Crystal; Space group; Functional; Result
tetragonal SbFeO₃; No. 99; rev-vdW-DF2; "unit cell volume (Z = 1) 63.84 Å³; volume per atom 12.77 Å³"
Ca4Zr3PbO12; Im-3m; BEEF-vdW; unit cell volume (40 atoms) 581.0 Å³
half-Heusler InLiSi; -; DFT-PBEsol; "unit cell volume (12 atoms) 238.0 Å³; volume per atom 19.83 Å³"
K2CsI2Br; Immm; DFT-PBEsol; "unit cell volume (Z = 2) 530.3 Å³; volume per atom 44.20 Å³"
rhombohedral Cd₃Zn₂S₃Te₂; No. 160; DFT-PBEsol; "unit cell volume (hexagonal axes) 778.2 Å³; number of formula units Z 3"
Sc3Zr5N8; R-3m; DFT (r2SCAN); "unit cell volume (hexagonal axes) 566.9 Å³; number of formula units Z 3"
monoclinic Ta₈Ag₂O₂₁; No. 12; SevenNet-l3i5 (machine-learned potential); "unit cell volume (Z = 2) 723.5 Å³; volume per atom 11.67 Å³"
cubic AgGe₄As₃; No. 215; DFT (r2SCAN); "unit cell volume 198.3 Å³; number of atoms in the cell 8"
Ba3SrNb2O9; P-3m1; PET-MAD-S 1.6 (machine-learned potential); unit cell volume (Z = 1) 234.9 Å³
CsCuTeS3; P213; r²SCAN+rVV10; "unit cell volume 731.8 Å³; number of formula units Z 4"
trigonal HfPd₂S₆; No. 156; r²SCAN+rVV10; "unit cell volume 178.9 Å³; number of formula units Z 1; volume per atom 19.88 Å³"
tetragonal Pt₅CaCsSb₂; No. 123; r²SCAN+rVV10; "unit cell volume 205.8 Å³; number of formula units Z 1; volume per atom 22.87 Å³"
monoclinic Ba₃B₂O₆; No. 15; DFT (r2SCAN); "unit cell volume 716.8 Å³; number of formula units Z 4"
orthorhombic BaAsF; No. 63; r²SCAN+rVV10; unit cell volume (12 atoms) 283.3 Å³
orthorhombic ordered Cs₂CdSn₀.₅Si₀.₅; No. 38; hybrid DFT (HSE06); "unit cell volume (16 atoms) 716.8 Å³; volume per atom 44.80 Å³"
monoclinic Ti₃Nd₂BaO₁₀; No. 11; revPBE; "unit cell volume 875.5 Å³; number of atoms in the cell 64; volume per atom 13.68 Å³"